Task: estimate the GGA-PBE result for Sr2HfTiO6 in #87.
Answer: cell volume 261.5 Å³ and number of formula units Z 2

Task: estimate the r²SCAN result for Ta3CoB4 in #47.
Answer: cell volume 329.6 Å³ and number of formula units Z 4

Task: estimate the SevenNet-l3i5 (machine-learned potential) result for hexagonal-diamond Ge.
Answer: cell volume (4 atoms) 95.57 Å³

Task: estimate the SOGGA result for MgScPdNi in #216.
Answer: cell volume (Z = 4) 247.6 Å³